Computed values

Within DFT-r2SCAN, Ba2Mg3In5 [P-4m2, tetragonal] is found to have an interband contribution to ε2 at 3 eV of 13 and an interband contribution to ε2 at 5 eV of 3.6. Ba2Pt6GaSb [C2/m, monoclinic] was studied in DFT-r2SCAN, where its absolute value of the nuclear quadrupole coupling constant of gallium equals 44.1 MHz, its highest zero-field quadrupole resonance frequency of the Ga nuclei equals 22.1 MHz, its Sb-site Vzz equals -5.53 ×10²¹ V/m², its Sb-site field-gradient asymmetry parameter equals 0.48, its absolute value of the nuclear quadrupole coupling constant of antimony equals 72.7 MHz and its highest zero-field quadrupole resonance frequency of the Sb nuclei equals 20.9 MHz. CrRh4 [I4/mmm, tetragonal] was studied in DFT-r2SCAN, where its 400–700 nm absorption cross section per volume of a sphere in water in the small-particle limit equals 7.8 μm²/μm³ and its 700–1350 nm absorption cross section per volume of a sphere in water in the small-particle limit equals 1.8 μm²/μm³. Within DFT-HSE06, Pb2Cd3SnS6 [P3m1] (on the lattice of Pb2Cd3SnSe6) (remark: doubtful: a control may not isolate what it is meant to, or may not be quite as described) is found to have a computed Eg (direct) of 1.364 eV and a median of the energy distribution of optical transitions of 4.064 eV. Within DFT-r2SCAN, Zr6BSb2 [P-62m, hexagonal] is found to have a bulk modulus K of 126 GPa. Within r²SCAN+rVV10, C9H12OS5 [P-1] is found to have a S 3p electron count per atom (filled states) of 3.9 and a barycentre of the filled part of the S 3p band referenced to the valence band edge Ev of -2.86 eV. The (11-21) surface of BaAg3Cd2 [P6/mmm] was studied in DFT-r2SCAN, where its surface energy equals 0.66 J m-2. Within rMS-RPBEl, TaNiPd [Pmmn, orthorhombic] is found to have a computed bandgap of 0.00 eV. ZrAl2Ge [I4/mmm] was studied in DFT-r2SCAN, where its Fermi-level DOS projected onto Zr 4d orbitals (per eV per Zr atom) equals 0.77, its Fermi-level DOS projected onto Al 3p orbitals (per eV per Al atom) equals 0.11, its Fermi-level DOS projected onto Ge 4s orbitals (per eV per Ge atom) equals 0.015 and its Fermi-level DOS projected onto Ge 4p orbitals (per eV per Ge atom) equals 0.42. Within r²SCAN+U, Fr2FeF6 [I4/mmm] is found to have a Curie transition temperature of 0.79 K, a magnetic ordering temperature in the mean-field approximation of 1.2 K, a θCW of 1.2 K, a bandwidth of the spin-wave dispersion of 0.46 meV, a spin-wave stiffness of 0.75 meV Å² and a micromagnetic exchange stiffness of 0.01 pJ/m. Within DFT-r2SCAN, MgI2(110) [P42/mnm, tetragonal] is found to have a surface energy of 0.09 J m-2. Within DFT-r2SCAN, Au2ZnGeTe4 [I-4, tetragonal] is found to have a wavenumber of the lowest-lying optical phonon at the Brillouin zone centre (negative if imaginary) of 18.73 cm^-1, an average lattice thermal conductivity at room temperature of 0.339 W/mK, a phonon thermal conductivity κph in the plane normal to c at room temperature of 0.340 W/mK and a direction-averaged lattice contribution to the thermal conductivity at room temperature with every element isotopically pure of 0.344 W/mK. Cu3OF5 [Pc, monoclinic] was studied in DFT-r2SCAN, where its n-type DOS effective mass equals 5.0 mₑ, its CB effective density of states at room temperature equals 2.8e+20 per cm³, its ΔE to next CB (same spin) equals 0.11 eV, its hole effective mass equals 11 mₑ, its hole DOS effective mass equals 13 mₑ and its effective density of states at the valence band edge at room temperature equals 1.2e+21 per cm³. Within DFT-r2SCAN, Cu2CmO4 [I41/a, tetragonal] is found to have an energy offset ΔE to the next same-spin valence band of 0.35 eV. Within DFT-r2SCAN, RbV2TeO8 [P-3, trigonal] is found to have a Fermi-level density of states g(EF) in the presence of SOC of 0.34 per eV per atom. Within DFT-r2SCAN, CoPd2S4 [Imma, orthorhombic] is found to have a 44 component of the elastic stiffness tensor in Voigt notation of 32.4 GPa, a 55 component of the elastic stiffness tensor in Voigt notation of 36.3 GPa and a 66 component of the elastic stiffness tensor in Voigt notation of 34.0 GPa. Ga substituting for Zn in CdHg2ZnS4 [R3m] (1 in 4) was studied in DFT (LDA), where its computed E_LUMO − E_HOMO equals 0.000 eV. a film of cubic calcium(110) on orthorhombic CaNb2O4(100) was studied in r²SCAN+rVV10, where its minimum distance across the interface d_min equals 2.27 Å and its interface dipole barrier equals -0.380 eV. wolframite InTaO4 [P2/c, monoclinic] (under +6.75% shear between [100] and [010]) was studied in DFT-r2SCAN, where its wavenumber of the lowest-lying optical phonon at the Brillouin zone centre (negative if imaginary) equals 105.1 cm^-1, its direction-averaged optical dielectric constant equals 4.467 and its directionally averaged long-wavelength refractive index equals 2.114. Within DFT-r2SCAN, Ti6Pt5Ga [C2/m, monoclinic] is found to have a normalized volume derivative of the magnetic moment, (V/M)(dM/dV) of 0.82 and an incompressibility K of 190 GPa. SrCuGa2 [Cmcm, orthorhombic] was studied in DFT-r2SCAN, where its mean net atomic charge of Sr from Bader analysis equals 1.34 e, its mean net atomic charge of Cu from Bader analysis equals -0.56 e and its mean net atomic charge of Ga from Bader analysis equals -0.39 e. Pr2Sc3Si4 [Pnma, orthorhombic] was studied in DFT-r2SCAN, where its formation energy equals -0.85 eV per atom. DyNi4Cd [F-43m, cubic] was studied in DFT-r2SCAN, where its centroid of the Dy-projected phonon DOS equals 119 cm^-1, its centroid of the Ni-projected phonon DOS equals 184 cm^-1 and its centroid of the Cd-projected phonon DOS equals 119 cm^-1. Fe_Zr in ZrGeO4 [C2/c, monoclinic] (1/4 substitution) was studied in DFT-PBEsol (remark: doubtful: it relaxed to a cell whose proportions differ from the given one's by over 8%), where its substitutional energy equals 9.55 eV.